- Cu$_{10}$Zn (space group C2/m): DFT (r2SCAN) cell volume V 255.4 Å³, number of atoms in the cell 22, volume per atom 11.61 Å³
- Y$_{3}$HgS (space group Pnma): DFT (r2SCAN) unit cell volume (20 atoms) 516.0 Å³, volume per atom 25.80 Å³
- Tb$_{6}$Co$_{5}$In$_{2}$Ga$_{15}$ (space group C2/m): DFT (PBE) volume of the unit cell 1009 Å³, number of atoms in the cell 56
- CsBeVO$_{4}$ (space group Pnma): DFT (r2SCAN) conventional cell volume (28 atoms) 443.5 Å³, volume per atom 15.84 Å³
- C5H5NICl (space group P-1): r2SCAN+rVV10 cell volume V (Z = 2) 357.8 Å³
- AgMgAuSn (space group F$\bar{4}$3m): DFT (r2SCAN) unit cell volume 307.9 Å³, number of atoms in the cell 16, volume per atom 19.24 Å³
- SrScS$_{2}$ (space group R$\bar{3}$m): DFT (PBEsol) unit cell volume (hexagonal axes) 251.5 Å³, number of formula units Z 3
- rutile-type zirconium(IV) oxide (space group P4$_{2}$/mnm): DFT (PBE) conventional cell volume 78.60 Å³, number of atoms in the cell 6, volume per atom 13.10 Å³
- Ba32Y15AgO46(O2)F16 (space group Cm): DFT (r2SCAN) cell volume 4184 Å³, number of atoms in the cell 224
- rock-salt yttrium monosulphide: r2SCAN+rVV10 unit-cell volume 167.2 Å³, number of atoms in the cell 8
- BiP5 (space group P21/m): r2SCAN+rVV10 unit-cell volume 260.5 Å³, number of formula units Z 2, volume per atom 21.71 Å³
- Y$_{2}$RhAl (space group Fm$\bar{3}$m): DFT (PBEsol) unit cell volume 339.2 Å³, number of formula units Z 4, volume per atom 21.20 Å³
- CoIrPt8 (space group P4/m): HSEsol (remark: doubtful) conventional cell volume (10 atoms) 144.8 Å³
- CuPd$_{5}$As (space group P4/mmm): DFT (PBEsol) volume of the conventional unit cell (Z = 1) 104.0 Å³, volume per atom 14.86 Å³
- Au8Zn3Al2 (space group Cmmm): DFT (r2SCAN) unit cell volume 447.5 Å³, number of atoms in the cell 26, volume per atom 17.21 Å³
- Ca2Cu3Ga4Al (space group P-4m2): DFT (r2SCAN) cell volume 178.3 Å³, number of formula units Z 1, volume per atom 17.83 Å³
- Sc$_{4}$BiSb$_{3}$S$_{4}$ (space group I4mm): PET-OMat-S (machine-learned potential) unit-cell volume 554.9 Å³, number of atoms in the cell 24
- Bi$_{5}$As$_{4}$Se (space group Immm): DFT (r2SCAN) volume of the conventional unit cell 546.1 Å³, number of atoms in the cell 20
- CoPd$_{5}$ (space group Amm2): PET-OMat-S (machine-learned potential) cell volume V (Z = 2) 177.1 Å³, volume per atom 14.76 Å³
- In$_{2}$Ga$_{2}$PBi$_{3}$ (space group Pmm2): PET-MAD-S 1.6 (machine-learned potential) volume of the conventional unit cell 253.7 Å³, number of formula units Z 1
- Ba$_{3}$ZnSb$_{2}$O$_{9}$ (space group P6$_{3}$/mmc): hybrid DFT (HSE06) cell volume V (Z = 2) 431.7 Å³, volume per atom 14.39 Å³
- HfZrGa (space group P6$_{3}$/mmc): DFT (LDA) unit cell volume 110.8 Å³, number of atoms in the cell 6
- Mg$_{3}$IrPd$_{2}$ (space group Cmmm): DFT (r2SCAN) cell volume 366.5 Å³, number of atoms in the cell 24, volume per atom 15.27 Å³
- PtZn$_{4}$Ag$_{4}$ (space group Cm): PET-OMat-S (machine-learned potential) cell volume V (Z = 2) 291.5 Å³